Within r²SCAN, Ta4FeAl [P4/mcc] is found to have a principal EFG component V_zz at the Al site of 0.72 ×10²¹ V/m², a η_Q(Al) of 0.00, an Al NQCC (absolute value) of 2.54 MHz and a highest Al NQR frequency of 0.761 MHz. Within r2SCAN+rVV10, CaLa4Y3Te8 [R-3m] is found to have a principal EFG component V_zz at the Ca site of 0.00 ×10²¹ V/m², a principal EFG component V_zz at the Y site of -0.26 ×10²¹ V/m² and a η_Q(Y) of 0.88. ScIn2NpO8 [Cmmm] was studied in r²SCAN, where its principal EFG component V_zz at the Sc site equals -7.50 ×10²¹ V/m², its η_Q(Sc) equals 0.55, its Sc NQCC (absolute value) equals 39.9 MHz, its highest Sc NQR frequency equals 8.28 MHz, its principal EFG component V_zz at the In site equals 11.7 ×10²¹ V/m² and its η_Q(In) equals 0.53. Within r2SCAN+U+rVV10, Cs1 Hg2 I8 Mn1 [P1̄] is found to have a principal EFG component V_zz at the Cs site of -6.09 ×10²¹ V/m², a η_Q(Cs) of 0.87, a Cs NQCC (absolute value) of 0.505 MHz, a highest Cs NQR frequency of 0.099 MHz and a principal EFG component V_zz at the Mn site of 0.31 ×10²¹ V/m².